First-principles data

cubic In4PN3 [P-43m] was studied in optB86b-vdW, where its volume of the conventional unit cell equals 144.4 Å³ and its number of atoms in the cell equals 8.
orthorhombic AlB5P6 [Amm2] was studied in vdW-DF (remark: doubtful: it relaxed to a cell whose proportions differ from the given one's by over 8%), where its volume of the conventional unit cell (24 atoms) equals 451.6 Å³ and its volume per atom equals 18.82 Å³.
Within r2SCAN+rVV10, tetragonal InMg2LiTe4 [I-42m] is found to have a volume of the conventional unit cell (16 atoms) of 533.1 Å³ and a volume per atom of 33.32 Å³.
Within DFT (PBEsol), NbN [I41md] is found to have a volume of the conventional unit cell (Z = 4) of 85.20 Å³.
Sn2TeS6 [P-31m] was studied in rVV10, where its volume of the conventional unit cell (Z = 1) equals 218.8 Å³ and its volume per atom equals 24.31 Å³.
rhombohedral TiTa4C5 [R-3m] was studied in HSE06 hybrid DFT, where its volume of the conventional unit cell (hexagonal axes, 30 atoms) equals 324.4 Å³.
Within DFT (PBEsol), orthorhombic Ti2ZrHfO8 [C222] is found to have a volume of the conventional unit cell (24 atoms) of 304.5 Å³.
Within DFT (PBEsol), tetragonal Mg2STe [I-42d] is found to have a volume of the conventional unit cell of 438.2 Å³ and a number of formula units Z of 4.
Within r2SCAN+U, monoclinic Mo2FeO7 [P21/c] is found to have a volume of the conventional unit cell of 374.0 Å³ and a number of atoms in the cell of 20.
trigonal Al4ZrC4 [P-3m1] was studied in HSE06 hybrid DFT, where its volume of the conventional unit cell equals 105.7 Å³, its number of formula units Z equals 1 and its volume per atom equals 11.74 Å³.
orthorhombic Rh2Nb [Cmmm] was studied in r2SCAN+SOC, where its volume of the conventional unit cell equals 179.1 Å³ and its number of formula units Z equals 4.
SnMo6S8 Chevrel phase was studied in DFT (PBEsol), where its volume of the conventional unit cell (hexagonal axes, Z = 3) equals 805.4 Å³.
orthorhombic TlAsO2 [Pbcm] was studied in r2SCAN meta-GGA, where its volume of the conventional unit cell equals 302.4 Å³ and its number of formula units Z equals 4.
tetragonal PbLa [I41/amd] was studied in r2SCAN meta-GGA, where its volume of the conventional unit cell (Z = 4) equals 258.6 Å³.
hexagonal Nb3GeO6 [P6322] was studied in r2SCAN meta-GGA, where its volume of the conventional unit cell equals 263.6 Å³ and its number of formula units Z equals 2.
Within r2SCAN meta-GGA, orthorhombic Cu4Ca3Si4 [Immm] is found to have a volume of the conventional unit cell (Z = 2) of 378.6 Å³ and a volume per atom of 17.21 Å³.
Within PBE+U, monoclinic W2CoCuO8 [C2/c] is found to have a volume of the conventional unit cell (48 atoms) of 549.1 Å³ and a volume per atom of 11.44 Å³.
Within DFT (PBEsol), orthorhombic Sn2SiGeTe8 [Imm2] is found to have a volume of the conventional unit cell of 748.0 Å³, a number of formula units Z of 2 and a volume per atom of 31.17 Å³.
orthorhombic PbCo2La2Ge3Si2 [Ima2] was studied in r2SCAN meta-GGA, where its volume of the conventional unit cell equals 768.8 Å³, its number of atoms in the cell equals 40 and its volume per atom equals 19.22 Å³.
chalcopyrite ZnSiP2 [I-42d] was studied in r2SCAN meta-GGA, where its volume of the conventional unit cell equals 302.0 Å³ and its number of formula units Z equals 4.
monoclinic Zn2HgCdMg4Se8 [Pm] was studied in r2SCAN meta-GGA, where its volume of the conventional unit cell equals 416.6 Å³ and its number of atoms in the cell equals 16.
trigonal In4Se3S [P3m1] was studied in r2SCAN+D3(BJ), where its volume of the conventional unit cell equals 227.8 Å³ and its number of formula units Z equals 1.
tetragonal Zn5Te4S [I-4] was studied in r2SCAN+rVV10, where its volume of the conventional unit cell equals 525.2 Å³ and its number of formula units Z equals 2.
rhombohedral AgCo3Ti2 [R-3m] was studied in EAM (force field), where its volume of the conventional unit cell (hexagonal axes, 18 atoms) equals 260.2 Å³.
Within r2SCAN meta-GGA, tetragonal Ga2BiS4 [P4/nnc] is found to have a volume of the conventional unit cell of 698.6 Å³ and a number of formula units Z of 4.
Within r2SCAN meta-GGA, Cu2Se [Pn-3m] is found to have a volume of the conventional unit cell of 138.7 Å³ and a number of formula units Z of 2.
tetragonal V2NaS2O [P4/mmm] was studied in DFT (PBEsol), where its volume of the conventional unit cell equals 97.39 Å³, its number of atoms in the cell equals 6 and its volume per atom equals 16.23 Å³.
orthorhombic SnSr2S3F2 [Pnma] was studied in DFT (PBEsol), where its volume of the conventional unit cell (32 atoms) equals 652.5 Å³.
Within r2SCAN meta-GGA, cubic Ru6Ba4O19 [I23] is found to have a volume of the conventional unit cell of 834.6 Å³ and a number of formula units Z of 2.
Within LDA+SOC, monoclinic BiZn3ClI2 [Pm] is found to have a volume of the conventional unit cell of 213.6 Å³ and a number of atoms in the cell of 7.
rhombohedral TiHfMg2O6 [R3] was studied in DFT (PBEsol), where its volume of the conventional unit cell (hexagonal axes) equals 321.9 Å³ and its number of atoms in the cell equals 30.
ZnMnS2 [P3m1] was studied in r2SCAN meta-GGA, where its volume of the conventional unit cell equals 82.08 Å³ and its number of formula units Z equals 1.